Calculated properties

According to r2SCAN with HSE06 band edges, the V_N defect in GaZn2O2N [Cmc21, No. 36] (remark: further charges may be stable) has a zero-phonon line energy E_ZPL for capture of an electron by the defect with charge +3 of 1.85 eV, a relaxation energy E_rel (electron capture, initial charge +3) of 0.94 eV, an average phonon energy for electron capture in charge state +3 of 28 meV, a lower-bound Huang-Rhys factor for capture of an electron by the defect with charge +3 of 33.0, a classical activation energy for non-radiative electron capture by a centre of charge +3 of 0.22 eV and a photoluminescence peak energy for radiative recombination of a conduction-band electron with the defect in charge state +3 of 0.91 eV.
At the r2SCAN with HSE06 band edges level, the Fe_Sn defect in SnTe3O8 [Ia-3, No. 206] (remark: further charges may be stable) shows a zero-phonon line energy E_ZPL for capture of an electron by the defect with charge +1 of 3.29 eV, a relaxation energy E_rel (electron capture, initial charge +1) of 0.91 eV, an average phonon energy for electron capture in charge state +1 of 79 meV, a lower-bound Huang-Rhys factor for capture of an electron by the defect with charge +1 of 11.6, a classical activation energy for non-radiative electron capture by a centre of charge +1 of 1.55 eV and a photoluminescence peak energy for radiative recombination of a conduction-band electron with the defect in charge state +1 of 2.38 eV.
At the r2SCAN with HSE06 band edges level, the Fe_Zn defect in TaZn2N3 [Cmc21, No. 36] shows a no-phonon line energy for hole trapping by the defect in charge state 0 of 2.04 eV, a relaxation energy for hole capture in charge state 0 of 0.45 eV, an average vibrational quantum for hole capture by a center of charge 0 of 64 meV, a lower bound on the Huang–Rhys factor S for hole capture in charge state 0 of 7.1 and an Eem (radiative h⁺ capture, initial charge 0) of 1.59 eV.
According to r2SCAN+rVV10 with HSE06 band edges, the Te_i defect in rock-salt lead(II) telluride [Fm-3m, No. 225] (remark: further charges may be stable) has a zero-phonon line energy E_ZPL for capture of an electron by the defect with charge +2 of 0.93 eV, a relaxation energy E_rel (electron capture, initial charge +2) of 0.77 eV, an average phonon energy for electron capture in charge state +2 of 8 meV, a lower-bound Huang-Rhys factor for capture of an electron by the defect with charge +2 of 94.6 and a classical activation energy for non-radiative electron capture by a centre of charge +2 of 0.01 eV.
At the r2SCAN with HSE06 band edges level, N on S's site in Sr2Zn2O2SeS [P3m1] (remark: further charges may be stable) shows a zero-phonon line energy E_ZPL for capture of an electron by the defect with charge 0 of 2.08 eV, a relaxation energy E_rel (electron capture, initial charge 0) of 0.86 eV, an average phonon energy for electron capture in charge state 0 of 35 meV, a lower-bound Huang-Rhys factor for capture of an electron by the defect with charge 0 of 24.4, a classical activation energy for non-radiative electron capture by a centre of charge 0 of 0.44 eV and a photoluminescence peak energy for radiative recombination of a conduction-band electron with the defect in charge state 0 of 1.23 eV.
At the r2SCAN with HSE06 band edges level, Al on Ge's site in ScGeSbO6 [P42nm] (remark: further charges may be stable) shows a zero-phonon line energy E_ZPL for capture of an electron by the defect with charge 0 of 3.09 eV, a relaxation energy E_rel (electron capture, initial charge 0) of 1.10 eV, an average phonon energy for electron capture in charge state 0 of 62 meV, a lower-bound Huang-Rhys factor for capture of an electron by the defect with charge 0 of 17.7, a classical activation energy for non-radiative electron capture by a centre of charge 0 of 0.90 eV and a photoluminescence peak energy for radiative recombination of a conduction-band electron with the defect in charge state 0 of 1.99 eV.
According to r2SCAN with HSE06 band edges, the P_Si defect in titanite-type AlCaSiO4F has a no-phonon line energy for hole trapping by the defect in charge state 0 of 6.03 eV, a relaxation energy for hole capture in charge state 0 of 3.37 eV, an average vibrational quantum for hole capture by a center of charge 0 of 66 meV, a lower bound on the Huang–Rhys factor S for hole capture in charge state 0 of 50.7, a classical barrier for nonradiative hole capture in charge state 0 of 0.52 eV and an Eem (radiative h⁺ capture, initial charge 0) of 2.66 eV.
According to r2SCAN+rVV10 with HSE06 band edges, the F_Se defect in ordered AgAlTe1.5Se0.5 [C2, No. 5] has a no-phonon line energy for hole trapping by the defect in charge state 0 of 1.47 eV, a relaxation energy for hole capture in charge state 0 of 1.10 eV, an average vibrational quantum for hole capture by a center of charge 0 of 15 meV and a classical barrier for nonradiative hole capture in charge state 0 of 0.03 eV.
According to r2SCAN with HSE06 band edges, the Ge_Mg defect in spinel magnesium orthogermanate (remark: further charges may be stable) has a no-phonon line energy for hole trapping by the defect in charge state 0 of 3.87 eV, a relaxation energy for hole capture in charge state 0 of 1.28 eV, an average vibrational quantum for hole capture by a center of charge 0 of 66 meV, a lower bound on the Huang–Rhys factor S for hole capture in charge state 0 of 19.6, a classical barrier for nonradiative hole capture in charge state 0 of 1.31 eV and an Eem (radiative h⁺ capture, initial charge 0) of 2.59 eV.
At the HSE06 level, the Co_i defect in cubic dysprosia shows a no-phonon line energy for hole trapping by the defect in charge state +1 of 3.06 eV, a relaxation energy for hole capture in charge state +1 of 1.50 eV, an Eem (radiative h⁺ capture, initial charge +1) of 1.56 eV and an emission bandwidth at 300 K for hole capture by a center of charge +1 of 0.73 eV.
At the r2SCAN+rVV10 with HSE06 band edges level, Bi vacancy in YBiSe3 [P21/m] shows a no-phonon line energy for hole trapping by the defect in charge state 0 of 1.05 eV, a relaxation energy for hole capture in charge state 0 of 0.94 eV, an average vibrational quantum for hole capture by a center of charge 0 of 8 meV, a lower bound on the Huang–Rhys factor S for hole capture in charge state 0 of 113.0 and a classical barrier for nonradiative hole capture in charge state 0 of 0.00 eV.
At the r2SCAN+rVV10 with HSE06 band edges level, the Si_Se defect in silicon diselenide (SiSe2) [I-42d, No. 122] shows a no-phonon line energy for hole trapping by the defect in charge state -1 of 1.77 eV, a relaxation energy for hole capture in charge state -1 of 0.29 eV, an average vibrational quantum for hole capture by a center of charge -1 of 41 meV, a classical barrier for nonradiative hole capture in charge state -1 of 1.88 eV, an Eem (radiative h⁺ capture, initial charge -1) of 1.48 eV and an emission bandwidth at 300 K for hole capture by a center of charge -1 of 0.32 eV.
At the r2SCAN with HSE06 band edges level, Nb on Zr's site in Na2Cu2ZrS4 [C2/m] shows a zero-phonon line energy E_ZPL for capture of an electron by the defect with charge +1 of 0.50 eV, a relaxation energy E_rel (electron capture, initial charge +1) of 0.33 eV, an average phonon energy for electron capture in charge state +1 of 27 meV, a lower-bound Huang-Rhys factor for capture of an electron by the defect with charge +1 of 12.2 and a classical activation energy for non-radiative electron capture by a centre of charge +1 of 0.02 eV.
According to r2SCAN with HSE06 band edges, the La_Ca defect in calcium metavanadate (CaV2O6) [C2/m, No. 12] has a no-phonon line energy for hole trapping by the defect in charge state 0 of 3.45 eV, a relaxation energy for hole capture in charge state 0 of 0.36 eV, an average vibrational quantum for hole capture by a center of charge 0 of 98 meV, a lower bound on the Huang–Rhys factor S for hole capture in charge state 0 of 3.7, a classical barrier for nonradiative hole capture in charge state 0 of 6.62 eV and an Eem (radiative h⁺ capture, initial charge 0) of 3.09 eV.
According to r2SCAN with HSE06 band edges, the Si_V defect in brannerite-type zinc metavanadate [C2/m, No. 12] has a zero-phonon line energy E_ZPL for capture of an electron by the defect with charge 0 of 2.54 eV, a relaxation energy E_rel (electron capture, initial charge 0) of 0.96 eV, an average phonon energy for electron capture in charge state 0 of 64 meV, a lower-bound Huang-Rhys factor for capture of an electron by the defect with charge 0 of 15.1 and a photoluminescence peak energy for radiative recombination of a conduction-band electron with the defect in charge state 0 of 1.57 eV.
At the r2SCAN with HSE06 band edges level, the v_O defect in VCa2O4Cl [Pbcm, No. 57] (site 8e at 0.46 0.23 0.62) (remark: further charges may be stable) shows a no-phonon line energy for hole trapping by the defect in charge state +1 of 2.59 eV, a relaxation energy for hole capture in charge state +1 of 1.15 eV, an average vibrational quantum for hole capture by a center of charge +1 of 66 meV, a lower bound on the Huang–Rhys factor S for hole capture in charge state +1 of 17.5, a classical barrier for nonradiative hole capture in charge state +1 of 0.46 eV and an Eem (radiative h⁺ capture, initial charge +1) of 1.45 eV.
At the r2SCAN with HSE06 band edges level, the Nb_Hf defect in SnHf3O8 [P2, No. 3] (site 1a at 0 0 0) (remark: further charges may be stable) shows a no-phonon line energy for hole trapping by the defect in charge state 0 of 4.11 eV, a relaxation energy for hole capture in charge state 0 of 0.84 eV, an average vibrational quantum for hole capture by a center of charge 0 of 81 meV, a lower bound on the Huang–Rhys factor S for hole capture in charge state 0 of 10.4 and an Eem (radiative h⁺ capture, initial charge 0) of 3.27 eV.
At the r2SCAN with HSE06 band edges level, interstitial Al in wurtzite AlAs [P63mc] (remark: further charges may be stable) shows a zero-phonon line energy E_ZPL for capture of an electron by the defect with charge +2 of 1.79 eV, a relaxation energy E_rel (electron capture, initial charge +2) of 0.14 eV, an average phonon energy for electron capture in charge state +2 of 33 meV, a lower-bound Huang-Rhys factor for capture of an electron by the defect with charge +2 of 4.3, a classical activation energy for non-radiative electron capture by a centre of charge +2 of 4.79 eV and a photoluminescence peak energy for radiative recombination of a conduction-band electron with the defect in charge state +2 of 1.65 eV.
According to r2SCAN with HSE06 band edges, the Li_Mg defect in huntite CaMg3C4O12 has a zero-phonon line energy E_ZPL for capture of an electron by the defect with charge 0 of 5.03 eV, a relaxation energy E_rel (electron capture, initial charge 0) of 1.36 eV, an average phonon energy for electron capture in charge state 0 of 99 meV, a lower-bound Huang-Rhys factor for capture of an electron by the defect with charge 0 of 13.7, a classical activation energy for non-radiative electron capture by a centre of charge 0 of 2.49 eV and a photoluminescence peak energy for radiative recombination of a conduction-band electron with the defect in charge state 0 of 3.67 eV.
According to HSE06, the V_Al defect in ordered Ga0.5Al1.5O3 [P-1, No. 2] (site 2i at 0.32 0.08 0.68) (remark: further charges may be stable) has a zero-phonon line energy E_ZPL for capture of an electron by the defect with charge -2 of 3.58 eV, a relaxation energy E_rel (electron capture, initial charge -2) of 1.37 eV, an average phonon energy for electron capture in charge state -2 of 70 meV, a lower-bound Huang-Rhys factor for capture of an electron by the defect with charge -2 of 19.5, a classical activation energy for non-radiative electron capture by a centre of charge -2 of 0.89 eV and a photoluminescence peak energy for radiative recombination of a conduction-band electron with the defect in charge state -2 of 2.21 eV.
At the r2SCAN with HSE06 band edges level, the Be_B defect in lanthanum borogermanate (LaGeBO5) [P31, No. 144] shows a zero-phonon line energy E_ZPL for capture of an electron by the defect with charge 0 of 4.48 eV, a relaxation energy E_rel (electron capture, initial charge 0) of 1.47 eV, an average phonon energy for electron capture in charge state 0 of 89 meV, a lower-bound Huang-Rhys factor for capture of an electron by the defect with charge 0 of 16.5, a classical activation energy for non-radiative electron capture by a centre of charge 0 of 1.54 eV and a photoluminescence peak energy for radiative recombination of a conduction-band electron with the defect in charge state 0 of 3.01 eV.
At the r2SCAN with HSE06 band edges level, a samarium-on-copper substitution in Cu₂GaBS₄ [I4̄] (2c site (0, 0.5, 0.25)) (remark: further charges may be stable) shows a no-phonon line energy for hole trapping by the defect in charge state 0 of 1.66 eV, a relaxation energy for hole capture in charge state 0 of 0.73 eV, an average vibrational quantum for hole capture by a center of charge 0 of 21 meV, a classical barrier for nonradiative hole capture in charge state 0 of 0.30 eV, an Eem (radiative h⁺ capture, initial charge 0) of 0.93 eV and an emission bandwidth at 300 K for hole capture by a center of charge 0 of 0.47 eV.
At the r2SCAN with HSE06 band edges level, the P_In defect in ordered In0.5Al0.5P [I-42d, No. 122] shows a no-phonon line energy for hole trapping by the defect in charge state 0 of 1.29 eV, a relaxation energy for hole capture in charge state 0 of 0.21 eV, an average vibrational quantum for hole capture by a center of charge 0 of 37 meV, a lower bound on the Huang–Rhys factor S for hole capture in charge state 0 of 5.7, a classical barrier for nonradiative hole capture in charge state 0 of 1.36 eV and an Eem (radiative h⁺ capture, initial charge 0) of 1.07 eV.
According to r2SCAN with HSE06 band edges, the Al_Mg defect in HfMg2O4 [C2/m, No. 12] (remark: further charges may be stable) has a no-phonon line energy for hole trapping by the defect in charge state 0 of 4.93 eV, a relaxation energy for hole capture in charge state 0 of 1.06 eV, an average vibrational quantum for hole capture by a center of charge 0 of 70 meV, a lower bound on the Huang–Rhys factor S for hole capture in charge state 0 of 15.2, a classical barrier for nonradiative hole capture in charge state 0 of 3.55 eV and an Eem (radiative h⁺ capture, initial charge 0) of 3.87 eV.
According to r2SCAN with HSE06 band edges, Nb on Hf's site in Er2HfS5 [Pnma] has a no-phonon line energy for hole trapping by the defect in charge state 0 of 1.29 eV, a relaxation energy for hole capture in charge state 0 of 0.25 eV, an average vibrational quantum for hole capture by a center of charge 0 of 30 meV, a lower bound on the Huang–Rhys factor S for hole capture in charge state 0 of 8.3, a classical barrier for nonradiative hole capture in charge state 0 of 1.08 eV and an Eem (radiative h⁺ capture, initial charge 0) of 1.04 eV.
According to HSE06, interstitial V in zircon-type ScVO4 [I41/amd] (remark: further charges may be stable) has a no-phonon line energy for hole trapping by the defect in charge state +2 of 2.46 eV, a relaxation energy for hole capture in charge state +2 of 0.72 eV, an average vibrational quantum for hole capture by a center of charge +2 of 79 meV, a lower bound on the Huang–Rhys factor S for hole capture in charge state +2 of 9.1, a classical barrier for nonradiative hole capture in charge state +2 of 1.06 eV and an Eem (radiative h⁺ capture, initial charge +2) of 1.74 eV.
At the r2SCAN with HSE06 band edges level, the C_O defect in argutite (germania) (remark: further charges may be stable) shows a no-phonon line energy for hole trapping by the defect in charge state -1 of 2.15 eV, a relaxation energy for hole capture in charge state -1 of 0.80 eV, an average vibrational quantum for hole capture by a center of charge -1 of 71 meV, a lower bound on the Huang–Rhys factor S for hole capture in charge state -1 of 11.4, a classical barrier for nonradiative hole capture in charge state -1 of 0.57 eV and an Eem (radiative h⁺ capture, initial charge -1) of 1.35 eV.
According to r2SCAN with HSE06 band edges, a vanadium substitutional on La in La4Si2O7S3 [I41/amd, No. 141] (site 16h at 0 0.01 0.34) (remark: further charges may be stable) has a zero-phonon line energy E_ZPL for capture of an electron by the defect with charge 0 of 2.21 eV, a relaxation energy E_rel (electron capture, initial charge 0) of 0.77 eV, an average phonon energy for electron capture in charge state 0 of 45 meV, a lower-bound Huang-Rhys factor for capture of an electron by the defect with charge 0 of 17.0, a classical activation energy for non-radiative electron capture by a centre of charge 0 of 0.68 eV and a photoluminescence peak energy for radiative recombination of a conduction-band electron with the defect in charge state 0 of 1.44 eV.
According to r2SCAN with HSE06 band edges, Mo on Tm's site in TmMoO4F [C2/m] (remark: further charges may be stable) has a zero-phonon line energy E_ZPL for capture of an electron by the defect with charge +2 of 2.90 eV, a relaxation energy E_rel (electron capture, initial charge +2) of 0.76 eV, an average phonon energy for electron capture in charge state +2 of 88 meV, a lower-bound Huang-Rhys factor for capture of an electron by the defect with charge +2 of 8.6, a classical activation energy for non-radiative electron capture by a centre of charge +2 of 1.51 eV and a photoluminescence peak energy for radiative recombination of a conduction-band electron with the defect in charge state +2 of 2.14 eV.
According to r2SCAN with HSE06 band edges, the La_Nb defect in NbLaCa2O6 [R3, No. 146] (remark: further charges may be stable) has a zero-phonon line energy E_ZPL for capture of an electron by the defect with charge -1 of 3.94 eV, a relaxation energy E_rel (electron capture, initial charge -1) of 1.24 eV, an average phonon energy for electron capture in charge state -1 of 49 meV, a classical activation energy for non-radiative electron capture by a centre of charge -1 of 1.48 eV, a photoluminescence peak energy for radiative recombination of a conduction-band electron with the defect in charge state -1 of 2.70 eV and a photoluminescence linewidth at 300 K for recombination of a conduction-band electron with the defect in charge state -1 of 0.67 eV.
According to r2SCAN with HSE06 band edges, the Mg_Ga defect in corundum-type gallium(III) oxide has a zero-phonon line energy E_ZPL for capture of an electron by the defect with charge 0 of 3.60 eV, a relaxation energy E_rel (electron capture, initial charge 0) of 1.18 eV, an average phonon energy for electron capture in charge state 0 of 55 meV, a lower-bound Huang-Rhys factor for capture of an electron by the defect with charge 0 of 21.4, a classical activation energy for non-radiative electron capture by a centre of charge 0 of 1.23 eV and a photoluminescence peak energy for radiative recombination of a conduction-band electron with the defect in charge state 0 of 2.42 eV.
According to r2SCAN with HSE06 band edges, interstitial Pt in PtS [P42/mmc] (remark: further charges may be stable) has a no-phonon line energy for hole trapping by the defect in charge state 0 of 1.06 eV, a relaxation energy for hole capture in charge state 0 of 0.06 eV, an Eem (radiative h⁺ capture, initial charge 0) of 1.01 eV and an emission bandwidth at 300 K for hole capture by a center of charge 0 of 0.13 eV.